Computed values

r2SCAN run on InGeNbO6 (P42nm) finished: vibrational entropy (50 K) = 7.2 J/(mol K), vibrational entropy (100 K) = 32.4 J/(mol K), vibrational entropy (200 K) = 96.3 J/(mol K), vibrational entropy (298 K) = 155.7 J/(mol K), vibrational entropy (600 K) = 287.1 J/(mol K), vibrational entropy (1000 K) = 396.0 J/(mol K)
r2SCAN run on Ag2FeGeSe4 (Pmn21) finished: vibrational entropy (50 K) = 63.2 J/(mol K), vibrational entropy (100 K) = 142.4 J/(mol K), vibrational entropy (200 K) = 256.0 J/(mol K), vibrational entropy (298 K) = 330.4 J/(mol K), vibrational entropy (600 K) = 466.4 J/(mol K), vibrational entropy (1000 K) = 568.0 J/(mol K) [measured: Ag2FeGeSe4 (phase not stated): standard entropy = 307 J/(mol K) (298 K, first of two phase regions, EMF of galvanic cells)]
r2SCAN run on MgBe2P2 (P-3m1) finished: vibrational entropy (50 K) = 2.5 J/(mol K), vibrational entropy (100 K) = 16.5 J/(mol K), vibrational entropy (200 K) = 56.5 J/(mol K), vibrational entropy (298 K) = 92.5 J/(mol K), vibrational entropy (600 K) = 169.5 J/(mol K), vibrational entropy (1000 K) = 231.0 J/(mol K)
r2SCAN run on Li4SeO5 (C2/c) finished: vibrational entropy (50 K) = 5 J/(mol K), vibrational entropy (100 K) = 23 J/(mol K), vibrational entropy (200 K) = 82 J/(mol K), vibrational entropy (298 K) = 142 J/(mol K), vibrational entropy (600 K) = 284 J/(mol K), vibrational entropy (1000 K) = 404 J/(mol K)